Calculations on Y<sub>3</sub>Sc<sub>4</sub> [Immm, No. 71] with r2SCAN yield a unit cell volume (14 atoms) of 401.0 Å³.

With r2SCAN+rVV10, we obtain for Na<sub>2</sub>CdPuSe<sub>4</sub> [P2/m, No. 10] a unit cell volume of 197.7 Å³, a number of formula units Z of 1 and a volume per atom of 24.71 Å³.

With PBE+D3, we obtain for bismuth sulphide (Bi<sub>2</sub>S<sub>3</sub>) [R-3m, No. 166] a unit cell volume (hexagonal axes) of 391.0 Å³ and a number of formula units Z of 3.

Calculations on A15 Ta<sub>3</sub>Sn with PBEsol yield a unit cell volume of 145.8 Å³ and a number of atoms in the cell of 8.

Calculations on Mn<sub>3</sub>Co<sub>2</sub>As<sub>5</sub> [P6<sub>3</sub>/mmc, No. 194] with r2SCAN yield a unit cell volume of 318.6 Å³, a number of formula units Z of 2 and a volume per atom of 15.93 Å³.

With PET-OMAD-S (machine-learned potential), we obtain for CdTiSb<sub>2</sub> [R3m, No. 160] a unit cell volume (hexagonal axes) of 312.5 Å³ and a number of formula units Z of 3.

Calculations on HgAl2Se2 [P-6m2] with r2SCAN+rVV10 yield a unit cell volume of 133.3 Å³ and a number of atoms in the cell of 5.

With PET-MAD-S 1.6 (machine-learned potential), we obtain for TaAl [P4/mmm, No. 123] a unit cell volume (2 atoms) of 32.93 Å³.

Calculations on Sc<sub>7</sub>In<sub>3</sub> [Cmmm, No. 65] with r2SCAN+rVV10 yield a unit cell volume of 457.6 Å³, a number of atoms in the cell of 20 and a volume per atom of 22.88 Å³.

Calculations on delafossite AgScO<sub>2</sub> [R-3m, No. 166] with HSE06 yield a unit cell volume (hexagonal axes, Z = 3) of 166.2 Å³.

With r2SCAN+U, we obtain for SrMnO<sub>2</sub>(SO<sub>4</sub>) [P-1, No. 2] a unit cell volume (72 atoms) of 919.4 Å³.

Calculations on CHN<sub>5</sub>O<sub>3</sub> [Cc, No. 9] with rVV10 yield a unit cell volume (40 atoms) of 437.3 Å³ and a volume per atom of 10.93 Å³.

With r2SCAN, we obtain for Hf<sub>5</sub>RhIr<sub>4</sub> [P4/mmm, No. 123] a unit cell volume of 171.6 Å³ and a number of atoms in the cell of 10.

Calculations on Ba<sub>2</sub>LaNbO<sub>6</sub> [Fm-3m, No. 225] with TM yield a unit cell volume (40 atoms) of 655.5 Å³.

Calculations on CoAg6Sn [Pmmn] with r2SCAN yield a unit cell volume of 1418 Å³ and a number of formula units Z of 10.

With r2SCAN, we obtain for FeCoRuGe [F-43m, No. 216] a unit cell volume of 200.3 Å³ and a number of formula units Z of 4.

Calculations on NaTiF<sub>4</sub> [Pbcn, No. 60] with r2SCAN+U+rVV10 yield a unit cell volume of 311.5 Å³, a number of atoms in the cell of 24 and a volume per atom of 12.98 Å³.

Calculations on Zr2AgZn [P4/mmm] with r2SCAN yield a unit cell volume of 76.24 Å³, a number of formula units Z of 1 and a volume per atom of 19.06 Å³.

With r2SCAN, we obtain for PaC [P63/mmc] a unit cell volume (4 atoms) of 64.44 Å³.

With HSE06, we obtain for Sn2Si7Ge [Cm] a unit cell volume of 458.3 Å³ and a number of formula units Z of 2.

Calculations on BaTi<sub>2</sub>O<sub>4</sub> [Amm2, No. 38] with r2SCAN+U yield a unit cell volume of 1584 Å³, a number of atoms in the cell of 126 and a volume per atom of 12.57 Å³.

With r2SCAN, we obtain for Gd<sub>3</sub>CuSi<sub>3</sub> [Imm2, No. 44] a unit cell volume (14 atoms) of 294.6 Å³.

With HSE06, we obtain for SrAl<sub>2</sub>GaSi [I4mm, No. 107] a unit cell volume of 205.6 Å³ and a number of formula units Z of 2.

With PBEsol, we obtain for Mg4TeSe3 [Pm-3m] a unit cell volume of 173.6 Å³ and a number of atoms in the cell of 8.